Computed values

When Au1 In4 Pt1 Y2 (Amm2) is calculated with r²SCAN, the real dielectric function ε_1(633 nm) is -1.4 and the imaginary permittivity ε″ at 633 nm is 27.